DFT results

ScAlO3 [P63cm] by r2SCAN -> lattice thermal conductivity along the most conductive direction at 300 K (BTE, r2SCAN) 18.08 W m-1 K-1, r2SCAN gain in phonon thermal conductivity at 300 K with all elements monoisotopic 1.13 %
half-Heusler NiZrGe, temperature: 300 by r2SCAN -> lattice thermal conductivity along the most conductive direction at 300 K (BTE, r2SCAN) 20.52 W m-1 K-1, directionally averaged lattice thermal conductivity κl at 300 K for a monoisotopic composition (Peierls–Boltzmann equation, r2SCAN) 24.44 W m-1 K-1, fractional four-phonon contribution to the inverse lifetime of heat-carrying phonons at 300 K from Boltzmann transport theory at the r2SCAN level 5.6 %, phonon mean-free-path at a normalised accumulated thermal conductivity of 0.5 at 300 K (Peierls–Boltzmann equation, r²SCAN) 47.6 nm, aa component of the lattice thermal conductivity tensor at 300 K (BTE with r2SCAN force constants) 20.52 W m-1 K-1, κL along b at 300 K (r2SCAN, phonon BTE) 20.52 W m-1 K-1